Simulation summary

We ran r2SCAN on La2Pd3Ge (Fmmm) and found that its E above hull is 73 meV/atom, its cohesive energy E_c is 4.88 eV/atom, its electronic density of states at the Fermi level N(E_F) is 0.70 per eV per atom, its Sommerfeld parameter γ from the bare DOS at E_F is 9.84 mJ/(mol K²) and its density ρ is 8.12 g cm⁻³.
When cubic yttrium copper oxide (YCu3O4) (Pm-3n) is calculated with r2SCAN+U, the E above hull is 89 meV/atom, the electronic density of states at the Fermi level N(E_F) is 0.22 per eV per atom, the Sommerfeld parameter γ from the bare DOS at E_F is 4.16 mJ/(mol K²) and the density ρ is 6.46 g cm⁻³.
We ran r2SCAN on tetragonal lanthanum iridium phosphide (LaIr2P2) (P4/nmm) and found that its E above hull is 19 meV/atom, its cohesive energy E_c is 6.12 eV/atom, its electronic density of states at the Fermi level N(E_F) is 0.37 per eV per atom, its Sommerfeld parameter γ from the bare DOS at E_F is 4.35 mJ/(mol K²), its density ρ is 11.43 g cm⁻³ and its formation energy E_f calculated with spin–orbit coupling (SOC) is -1.121 eV/atom.
We ran r2SCAN on tetragonal Mn2FeRu intermetallic (P4mm) and found that its E above hull is 87 meV/atom, its cohesive energy E_c is 4.37 eV/atom, its electronic density of states at the Fermi level N(E_F) is 0.72 per eV per atom, its Sommerfeld parameter γ from the bare DOS at E_F is 6.76 mJ/(mol K²) and its density ρ is 8.31 g cm⁻³.
We ran r2SCAN on PrNiZn (P-62m) and found that its E above hull is 10 meV/atom, its electronic density of states at the Fermi level N(E_F) is 0.66 per eV per atom, its Sommerfeld parameter γ from the bare DOS at E_F is 4.71 mJ/(mol K²) and its density ρ is 7.62 g cm⁻³.
We ran r2SCAN on tetragonal WRh5Pt2 intermetallic (I4/mmm) and found that its E above hull is 0.0 meV/atom, its cohesive energy E_c is 6.03 eV/atom, its electronic density of states at the Fermi level N(E_F) is 0.63 per eV per atom, its Sommerfeld parameter γ from the bare DOS at E_F is 11.92 mJ/(mol K²), its density ρ is 15.79 g cm⁻³ and its formation energy E_f calculated with spin–orbit coupling (SOC) is -0.206 eV/atom.
When orthorhombic strontium rhodium oxide (SrRhO3) (Pnma) is calculated with r2SCAN, the E above hull is 19 meV/atom, the cohesive energy E_c is 4.99 eV/atom, the electronic density of states at the Fermi level N(E_F) is 0.41 per eV per atom, the Sommerfeld parameter γ from the bare DOS at E_F is 4.85 mJ/(mol K²) and the density ρ is 6.53 g cm⁻³.
We ran r2SCAN on tetragonal MoRh4 intermetallic (I4/m) and found that its E above hull is 76 meV/atom, its cohesive energy E_c is 5.62 eV/atom, its electronic density of states at the Fermi level N(E_F) is 1.12 per eV per atom, its Sommerfeld parameter γ from the bare DOS at E_F is 13.15 mJ/(mol K²) and its density ρ is 12.03 g cm⁻³.
We ran r2SCAN on monoclinic hafnium zirconium germanide (Hf3Zr2Ge4) (P21/c) and found that its E above hull is 0.0 meV/atom, its cohesive energy E_c is 5.96 eV/atom, its electronic density of states at the Fermi level N(E_F) is 0.55 per eV per atom, its Sommerfeld parameter γ from the bare DOS at E_F is 11.61 mJ/(mol K²), its density ρ is 9.88 g cm⁻³ and its formation energy E_f calculated with spin–orbit coupling (SOC) is -0.855 eV/atom.
We ran r2SCAN+rVV10 on Hf2AsS2 (R-3m) and found that its E above hull is 54 meV/atom, its cohesive energy E_c is 6.02 eV/atom, its electronic density of states at the Fermi level N(E_F) is 0.32 per eV per atom, its Sommerfeld parameter γ from the bare DOS at E_F is 3.70 mJ/(mol K²), its density ρ is 7.75 g cm⁻³ and its formation energy E_f calculated with spin–orbit coupling (SOC) is -1.496 eV/atom.
We ran r2SCAN+rVV10 on AgCuHgSnTe4 (I-4) and found that its E above hull is 10 meV/atom, its cohesive energy E_c is 2.85 eV/atom, its electronic density of states at the Fermi level N(E_F) is 0.02 per eV per atom, its Sommerfeld parameter γ from the bare DOS at E_F is 0.48 mJ/(mol K²), its density ρ is 6.61 g cm⁻³ and its formation energy E_f calculated with spin–orbit coupling (SOC) is -0.154 eV/atom.
When CePd2Ga2 (P4/nmm) is calculated with r2SCAN, the E above hull is 7 meV/atom, the cohesive energy E_c is 4.39 eV/atom, the electronic density of states at the Fermi level N(E_F) is 0.73 per eV per atom, the Sommerfeld parameter γ from the bare DOS at E_F is 8.65 mJ/(mol K²) and the density ρ is 8.49 g cm⁻³.